Simulation summary

- Y2Sc3Si4 (yttrium scandium silicide) [No. 14]: r²SCAN mean Bader charge on yttrium atoms 1.58 e, mean Bader charge on scandium atoms 1.47 e, mean Bader charge on silicon atoms -1.89 e
- Mg2LaTaO6 (magnesium lanthanum tantalum oxide) [No. 12]: TM (remark: doubtful: it includes the strain energy of another functional's geometry) ΔH_f -2.90 eV atom⁻¹
- V3Mg3BaTlO12 [No. 15]: HSE06 κ_ph(300 K) along a from HSE06 Boltzmann transport calculations 1.10 W/(m·K), κ_L along b at 300 K (BTE, HSE06) 0.89 W/(m·K), phonon thermal conductivity along c at 300 K from Boltzmann transport calculations with the HSE06 hybrid functional 1.08 W/(m·K), cutoff MFP giving half of the total lattice thermal conductivity at 300 K by the BTE with the HSE06 hybrid functional 1.8 nm, average isotopically pure lattice thermal conductivity at 300 K (BTE, HSE06) 1.06 W/(m·K), relative contribution of four-phonon processes to the scattering of heat-carrying modes at 300 K, from the Boltzmann transport equation with HSE06 15.2 %
- NaTlTiCl6 (sodium thallium titanium chloride) [No. 149]: r2SCAN+rVV10 m_h (∥ ab) 0.75 m_0, m*_h,∥c 0.80 m_0
- ZnAlCrO4 (zinc aluminum chromium oxide) [No. 74]: r2SCAN+U electron effective mass along [010] 1.1 m_0, electron effective mass along the a axis 1.6 m_0, effective electron mass in the c direction 1.8 m_0
- Ba2PdAuBi2 intermetallic [No. 187]: r2SCAN+rVV10 partial DOS of Ba 5d states at E_F per eV and Ba atom 0.15, partial DOS of Pd 4d states at E_F per eV and Pd atom 0.27, partial DOS of Au 5d states at E_F per eV and Au atom 0.063, partial DOS of Bi 6s states at E_F per eV and Bi atom 0.009, partial DOS of Bi 6p states at E_F per eV and Bi atom 0.39
- RbCdN3O6 [No. 146]: r²SCAN (remark: signs depend on the cell's orientation) piezoelectric strain coefficient d11 6.2 pC/N, piezoelectric strain coefficient d14 -2.0 pC/N, piezoelectric strain coefficient d15 -2.4 pC/N, piezoelectric strain coefficient d22 0.8 pC/N, piezoelectric strain coefficient d31 -0.9 pC/N, piezoelectric strain coefficient d33 0.8 pC/N
- Co4Ga3Ge (cobalt gallium germanide) [No. 166], in the Co4Ga3Sn lattice: MVS magnetic moment per atom 0.30 Bohr magnetons per atom
- Hf3GeO8 [I-42m]: r²SCAN m_h (∥ ab) 2.6 m_0, m*_h,∥c 2.8 m_0
- Na3H5Se4O16 [No. 2], n-type conduction: r2SCAN + spin-orbit coupling largest ratio of power factor to scattering time at 300 K 3.2 ×10¹⁰ W/(m K² s), largest ratio of power factor to scattering time at 600 K 8.9 ×10¹⁰ W/(m K² s), largest ratio of power factor to scattering time at 900 K 15 ×10¹⁰ W/(m K² s)
- Ti2Fe2La3CaP2N6 [No. 99]: r²SCAN maximum on-site magnetic moment 2.54 μB, saturation magnetization 0.03 T, spin polarization ratio at the Fermi energy (absolute value) 23 %, energy gain of the FM state over the most stable alternative spin configuration -243 meV per magnetic atom
- TiNbO4 (titanium niobium oxide) [No. 8], (001) slab, Nb-terminated, with O beneath: r²SCAN workfunction 3.03 eV
- Ba2PrPaO6 (barium praseodymium protactinium oxide) [No. 14]: r²SCAN hole eff. mass (b direction) 1.7 m_0, hole eff. mass (3° from a) 1.8 m_0, m_h at 3° to the (001) plane normal 2.3 m_0
- ZrPtAuZn intermetallic [No. 216]: r²SCAN zinc 3d occupation number per atom 10, normalized first moment of the occupied Zn 3d projected density of states about E_F -7.54 eV
- YBiP2O8 [No. 119], n-type conduction: HSE06 + spin-orbit coupling (PF/τ)_max (300 K, abs(S) ≥ 100 μV/K) 11 ×10¹⁰ W/(m K² s)
- Zr4GaC2 [Cmcm], (023) surface: r²SCAN workfunction 3.54 eV